1. trigonal SnAgNaCl6 (P-31c, #163): r²SCAN+rVV10 distance to the next valence band 0.00 eV